Computed values

When Zn2InGa4 in Immm is calculated with DFT-r2SCAN, the spectral reflectance R(λ) at 450 nm is 86 %, the spectral reflectance R(λ) at 550 nm is 86 %, the spectral reflectance R(λ) at 633 nm is 86 % and the spectral reflectance R(λ) at 650 nm is 86 %.
We ran DFT-r2SCAN on La5ScIn6 in Immm and found that its spectral reflectance R(λ) at 450 nm is 57 %, its spectral reflectance R(λ) at 550 nm is 61 %, its spectral reflectance R(λ) at 633 nm is 58 % and its spectral reflectance R(λ) at 650 nm is 58 %.
We ran r2SCAN+rVV10 on SrSn2Sb in P4/mmm and found that its spectral reflectance R(λ) at 450 nm is 77 %, its spectral reflectance R(λ) at 550 nm is 78 %, its spectral reflectance R(λ) at 633 nm is 80 % and its spectral reflectance R(λ) at 650 nm is 80 %.
We ran DFT-r2SCAN on CaAl3 in P6_3/mmc and found that its spectral reflectance R(λ) at 450 nm is 66 %, its spectral reflectance R(λ) at 550 nm is 66 %, its spectral reflectance R(λ) at 633 nm is 65 % and its spectral reflectance R(λ) at 650 nm is 66 %.
We ran DFT-r2SCAN on Sr2Zn4GaAl3 in P-4m2 and found that its spectral reflectance R(λ) at 450 nm is 52 %, its spectral reflectance R(λ) at 550 nm is 56 %, its spectral reflectance R(λ) at 633 nm is 53 % and its spectral reflectance R(λ) at 650 nm is 52 %.
We ran DFT-r2SCAN on TaPdAl2 in P4/mmm and found that its spectral reflectance R(λ) at 450 nm is 53 %, its spectral reflectance R(λ) at 550 nm is 52 %, its spectral reflectance R(λ) at 633 nm is 53 % and its spectral reflectance R(λ) at 650 nm is 53 %.
We ran DFT-r2SCAN on Sc3Ru2Zn in P-3m1 and found that its spectral reflectance R(λ) at 450 nm is 42 %, its spectral reflectance R(λ) at 550 nm is 46 %, its spectral reflectance R(λ) at 633 nm is 49 % and its spectral reflectance R(λ) at 650 nm is 49 %.
We ran DFT-r2SCAN on Mg5Ag5Ga2 in C2/m and found that its spectral reflectance R(λ) at 450 nm is 76 %, its spectral reflectance R(λ) at 550 nm is 74 %, its spectral reflectance R(λ) at 633 nm is 74 % and its spectral reflectance R(λ) at 650 nm is 74 %.
When Hf6PdGe2 in P-62m is calculated with DFT-r2SCAN, the spectral reflectance R(λ) at 450 nm is 49 %, the spectral reflectance R(λ) at 550 nm is 52 %, the spectral reflectance R(λ) at 633 nm is 58 % and the spectral reflectance R(λ) at 650 nm is 58 %.
When Hf2Ir6B in Fm-3m is calculated with DFT-r2SCAN, the spectral reflectance R(λ) at 450 nm is 48 %, the spectral reflectance R(λ) at 550 nm is 48 %, the spectral reflectance R(λ) at 633 nm is 47 % and the spectral reflectance R(λ) at 650 nm is 47 %.
We ran DFT-r2SCAN on SrLaNi2Ge4 in Amm2 and found that its spectral reflectance R(λ) at 450 nm is 40 %, its spectral reflectance R(λ) at 550 nm is 44 %, its spectral reflectance R(λ) at 633 nm is 44 % and its spectral reflectance R(λ) at 650 nm is 44 %.
When Mg3Sn5 in P4/mmm is calculated with DFT-r2SCAN, the spectral reflectance R(λ) at 450 nm is 81 %, the spectral reflectance R(λ) at 550 nm is 82 %, the spectral reflectance R(λ) at 633 nm is 84 % and the spectral reflectance R(λ) at 650 nm is 84 %.
We ran DFT-r2SCAN on Ba2Zn3Si in Fmmm and found that its spectral reflectance R(λ) at 450 nm is 37 %, its spectral reflectance R(λ) at 550 nm is 51 %, its spectral reflectance R(λ) at 633 nm is 54 % and its spectral reflectance R(λ) at 650 nm is 54 %.
When BaZn3 in P6_3/mmc is calculated with DFT-r2SCAN, the spectral reflectance R(λ) at 450 nm is 61 %, the spectral reflectance R(λ) at 550 nm is 57 %, the spectral reflectance R(λ) at 633 nm is 50 % and the spectral reflectance R(λ) at 650 nm is 54 %.
When LaZn5Ga7 in Imm2 is calculated with DFT-r2SCAN, the spectral reflectance R(λ) at 450 nm is 77 %, the spectral reflectance R(λ) at 550 nm is 77 %, the spectral reflectance R(λ) at 633 nm is 79 % and the spectral reflectance R(λ) at 650 nm is 80 %.
When IrGe in P63/mmc is calculated with DFT-r2SCAN, the spectral reflectance R(λ) at 450 nm is 48 %, the spectral reflectance R(λ) at 550 nm is 61 %, the spectral reflectance R(λ) at 633 nm is 63 % and the spectral reflectance R(λ) at 650 nm is 63 %.